DFT results

## CoFe (R-3m)
optB88-vdW results
cell volume (hexagonal axes, Z = 3): 67.39 Å³
volume per atom: 11.23 Å³

## Mg4Sn3Se5Te2 (R3m, rhombohedral)
DFT-PBEsol results
cell volume (hexagonal axes, 42 atoms): 1028 Å³

## TiWRuPt (P4mm, tetragonal)
DFT-PBEsol results
cell volume (Z = 1): 60.25 Å³

## MgCu2I4 (I-42m, tetragonal)
DFT-r2SCAN results
cell volume (14 atoms): 456.7 Å³

## RhCu2Sn4 (R-3m, rhombohedral)
DFT-r2SCAN results
cell volume (hexagonal axes): 421.1 Å³
number of atoms in the cell: 21
volume per atom: 20.05 Å³

## SiSn (P63mc)
DFT-PBE results
cell volume (4 atoms): 111.5 Å³
volume per atom: 27.87 Å³

## CrAu5 (C2/m, monoclinic)
DFT-PBEsol results
cell volume (Z = 2): 199.1 Å³

## A15 Zr3Sn
DFT-r2SCAN results
cell volume (8 atoms): 179.2 Å³

## Mg3SeS2 (Cc, monoclinic)
r2SCAN+rVV10 results
cell volume (Z = 4): 565.0 Å³

## NaCd2InSe4 (I-42m, tetragonal)
PET-OMAD-S+D3(BJ) (machine-learned potential) results
cell volume: 449.7 Å³
number of atoms in the cell: 16

## K2BaSnI6 (R3)
MACE-MPA-0 (machine-learned potential) results
cell volume (hexagonal axes): 1518 Å³
number of formula units Z: 3
volume per atom: 50.61 Å³

## Ca2Fe2Ge2N (C2/m, monoclinic)
DFT-r2SCAN results
cell volume: 228.1 Å³
number of formula units Z: 2
volume per atom: 16.29 Å³